Simulation summary

r2SCAN+rVV10 predicts that Ba2AgSb (Amm2) has a plasma frequency of 0.74 eV, a rms Fermi velocity of 3.54 ×10⁵ m/s, a resistivity times mean free path of 338 ×10⁻¹⁶ Ω m², a lowest plasma frequency of 0.52 eV, a highest plasma frequency of 1.04 eV and a resistivity times mean free path along best axis of 187 ×10⁻¹⁶ Ω m². r2SCAN+rVV10 predicts that SrAlSb (Pnma) has a plasma frequency of 0.78 eV, a rms Fermi velocity of 3.16 ×10⁵ m/s, a resistivity times mean free path of 275 ×10⁻¹⁶ Ω m², a lowest plasma frequency of 0.60 eV, a highest plasma frequency of 1.02 eV and a resistivity times mean free path along best axis of 165 ×10⁻¹⁶ Ω m². r2SCAN predicts that Sr4AgAu (P4/mmm) has a plasma frequency of 2.94 eV, a rms Fermi velocity of 3.96 ×10⁵ m/s, a resistivity times mean free path of 25.2 ×10⁻¹⁶ Ω m², a lowest plasma frequency of 2.81 eV, a highest plasma frequency of 3.17 eV and a resistivity times mean free path along best axis of 22.6 ×10⁻¹⁶ Ω m². r2SCAN predicts that Ni5AuZn4 (P4/mmm) has a plasma frequency of 5.11 eV, a rms Fermi velocity of 4.70 ×10⁵ m/s, a resistivity times mean free path of 10.1 ×10⁻¹⁶ Ω m², a lowest plasma frequency of 4.57 eV, a highest plasma frequency of 5.36 eV and a resistivity times mean free path along best axis of 8.88 ×10⁻¹⁶ Ω m². r2SCAN gives FeRh4Al3 (P4/mmm) a plasma frequency of 2.27 eV, a rms Fermi velocity of 3.22 ×10⁵ m/s, a resistivity times mean free path of 35.2 ×10⁻¹⁶ Ω m², a lowest plasma frequency of 1.89 eV, a highest plasma frequency of 2.44 eV and a resistivity times mean free path along best axis of 31.1 ×10⁻¹⁶ Ω m². r2SCAN gives SrRhCu2Ga4 (R-3m) a plasma frequency of 5.06 eV, a rms Fermi velocity of 7.44 ×10⁵ m/s, a resistivity times mean free path of 14.7 ×10⁻¹⁶ Ω m², a lowest plasma frequency of 1.07 eV, a highest plasma frequency of 6.15 eV and a resistivity times mean free path along best axis of 10.0 ×10⁻¹⁶ Ω m². r2SCAN predicts that VMoIr2 (P4/mmm) has a plasma frequency of 7.19 eV, a rms Fermi velocity of 5.89 ×10⁵ m/s, a resistivity times mean free path of 6.10 ×10⁻¹⁶ Ω m², a lowest plasma frequency of 6.89 eV, a highest plasma frequency of 7.34 eV and a resistivity times mean free path along best axis of 5.69 ×10⁻¹⁶ Ω m². r2SCAN gives La5GaAl2 (I4/mcm) a plasma frequency of 2.13 eV, a rms Fermi velocity of 2.55 ×10⁵ m/s, a resistivity times mean free path of 30.2 ×10⁻¹⁶ Ω m², a lowest plasma frequency of 1.71 eV, a highest plasma frequency of 2.79 eV and a resistivity times mean free path along best axis of 19.7 ×10⁻¹⁶ Ω m². r2SCAN predicts that Co4Cu (I4/m) has a plasma frequency of 7.02 eV, a rms Fermi velocity of 5.07 ×10⁵ m/s, a resistivity times mean free path of 7.16 ×10⁻¹⁶ Ω m², a lowest plasma frequency of 6.90 eV, a highest plasma frequency of 7.25 eV and a resistivity times mean free path along best axis of 5.69 ×10⁻¹⁶ Ω m². r2SCAN predicts that HfZr2NbO (P4/mmm) has a plasma frequency of 4.61 eV, a rms Fermi velocity of 5.16 ×10⁵ m/s, a resistivity times mean free path of 12.5 ×10⁻¹⁶ Ω m², a lowest plasma frequency of 4.54 eV, a highest plasma frequency of 4.75 eV and a resistivity times mean free path along best axis of 12.1 ×10⁻¹⁶ Ω m². r2SCAN predicts that Mg2Pd4In3 (P-3m1) has a plasma frequency of 7.01 eV, a rms Fermi velocity of 9.94 ×10⁵ m/s, a resistivity times mean free path of 10.1 ×10⁻¹⁶ Ω m², a lowest plasma frequency of 6.44 eV, a highest plasma frequency of 7.28 eV and a resistivity times mean free path along best axis of 9.62 ×10⁻¹⁶ Ω m². r2SCAN predicts that Pd3Ag5 (Cmmm) has a plasma frequency of 6.70 eV, a rms Fermi velocity of 10.2 ×10⁵ m/s, a resistivity times mean free path of 11.4 ×10⁻¹⁶ Ω m², a lowest plasma frequency of 6.67 eV, a highest plasma frequency of 6.73 eV and a resistivity times mean free path along best axis of 11.0 ×10⁻¹⁶ Ω m². r2SCAN predicts that Ba2Mg12Ag7 (P-6) has a plasma frequency of 3.77 eV, a rms Fermi velocity of 5.71 ×10⁵ m/s, a resistivity times mean free path of 21.7 ×10⁻¹⁶ Ω m², a lowest plasma frequency of 3.11 eV, a highest plasma frequency of 4.82 eV and a resistivity times mean free path along best axis of 13.6 ×10⁻¹⁶ Ω m². r2SCAN gives Sc3Cu9Ga2 (Immm) a plasma frequency of 4.25 eV, a rms Fermi velocity of 4.66 ×10⁵ m/s, a resistivity times mean free path of 13.5 ×10⁻¹⁶ Ω m², a lowest plasma frequency of 3.72 eV, a highest plasma frequency of 4.95 eV and a resistivity times mean free path along best axis of 10.0 ×10⁻¹⁶ Ω m². r2SCAN predicts that Co4Al11 (P-1) has a plasma frequency of 3.19 eV, a rms Fermi velocity of 3.96 ×10⁵ m/s, a resistivity times mean free path of 20.8 ×10⁻¹⁶ Ω m², a lowest plasma frequency of 2.47 eV, a highest plasma frequency of 3.69 eV and a resistivity times mean free path along best axis of 16.0 ×10⁻¹⁶ Ω m². r2SCAN gives MgPd6As2 (C2/m) a plasma frequency of 4.39 eV, a rms Fermi velocity of 5.14 ×10⁵ m/s, a resistivity times mean free path of 14.0 ×10⁻¹⁶ Ω m², a lowest plasma frequency of 3.93 eV, a highest plasma frequency of 4.90 eV and a resistivity times mean free path along best axis of 12.0 ×10⁻¹⁶ Ω m².